[DFT-r2SCAN] CsCl-type RhHf: constant-volume heat capacity (Cv, 50 K) = 27.4 J/(mol K), constant-volume heat capacity (Cv, 100 K) = 41.8 J/(mol K), constant-volume heat capacity (Cv, 200 K) = 47.6 J/(mol K), constant-volume heat capacity (Cv, 298 K) = 48.8 J/(mol K), constant-volume heat capacity (Cv, 600 K) = 49.6 J/(mol K), constant-volume heat capacity (Cv, 1000 K) = 49.8 J/(mol K)
[DFT-r2SCAN] Li2PuN2 [P-3m1]: energy above the convex hull = 0.0 meV per atom, cohesive energy per atom = 4.26 eV per atom, N(E_F) = 0.15 per eV per atom, γ_bare = 1.80 mJ/(mol K²), mass per unit volume = 8.20 g/cm³, formation energy per atom including spin-orbit coupling = -1.095 eV per atom
[DFT-r2SCAN] HfTiC2 [P4/mmm]: energy above the convex hull = 66 meV per atom, cohesive energy per atom = 7.54 eV per atom, N(E_F) = 0.12 per eV per atom, γ_bare = 1.16 mJ/(mol K²), mass per unit volume = 9.11 g/cm³, formation energy per atom including spin-orbit coupling = -0.969 eV per atom
[DFT-r2SCAN] SnAgAu₂ [#59]: energy above the convex hull = 62 meV per atom, cohesive energy per atom = 3.29 eV per atom, N(E_F) = 0.26 per eV per atom, γ_bare = 2.44 mJ/(mol K²), mass per unit volume = 13.53 g/cm³, formation energy per atom including spin-orbit coupling = -0.033 eV per atom
[DFT-r2SCAN] Ni3PdSi4 [P21/m]: equilibrium volume at 300 K = 12.79 Å3/atom, crystal density (300 K) = 6.41 g/cm³, bulk modulus without zero-point or thermal effects = 175 GPa, volumetric elastic modulus at 0 K = 171 GPa, volumetric elastic modulus at 300 K = 167 GPa, Cp at 300 K = 180.8 J/(mol K)
[DFT-r2SCAN] hexagonal dysprosium(III) oxide (Dy2O3): constant-volume heat capacity (Cv, 50 K) = 21.5 J/(mol K), constant-volume heat capacity (Cv, 100 K) = 48.5 J/(mol K), constant-volume heat capacity (Cv, 200 K) = 84.0 J/(mol K), constant-volume heat capacity (Cv, 298 K) = 101.5 J/(mol K), constant-volume heat capacity (Cv, 600 K) = 118.0 J/(mol K), constant-volume heat capacity (Cv, 1000 K) = 122.0 J/(mol K); vs experiment: Dy2O3 (Ia-3): heat capacity = 116.3 J/(mol K) (298 K)
[DFT-r2SCAN] AuNi₄Tm [#216]: energy above the convex hull = 7 meV per atom, N(E_F) = 0.85 per eV per atom, γ_bare = 12.00 mJ/(mol K²), mass per unit volume = 12.32 g/cm³, non-4f contribution to the total magnetic moment = 1.32 μB per formula unit, formation energy per atom including spin-orbit coupling = -0.400 eV per atom
[DFT-r2SCAN] RhY₂Si₃ [#194]: energy above the convex hull = 0.0 meV per atom, cohesive energy per atom = 5.62 eV per atom, N(E_F) = 0.27 per eV per atom, γ_bare = 3.78 mJ/(mol K²), mass per unit volume = 5.31 g/cm³
[DFT-r2SCAN] InAg₂Sc₃ [#123]: energy above the convex hull = 19 meV per atom, cohesive energy per atom = 3.74 eV per atom, N(E_F) = 0.71 per eV per atom, γ_bare = 10.02 mJ/(mol K²), mass per unit volume = 6.20 g/cm³
[DFT-r2SCAN] Co₅₃Fe₂₁B₂₆ metallic glass (remark: a learned potential made the glass): vibrational contribution to the entropy at 300 K = 2.86 k_B per atom, zero-point energy = 52.3 meV per atom
[r2SCAN+rVV10] YScC [C2/m]: energy above the convex hull = 12 meV per atom, cohesive energy per atom = 5.92 eV per atom, N(E_F) = 0.46 per eV per atom, γ_bare = 3.21 mJ/(mol K²), mass per unit volume = 3.99 g/cm³
[r2SCAN+rVV10] VBaSe₃ [#36]: energy above the convex hull = 0.0 meV per atom, cohesive energy per atom = 4.54 eV per atom, N(E_F) = 0.04 per eV per atom, γ_bare = 0.50 mJ/(mol K²), mass per unit volume = 5.65 g/cm³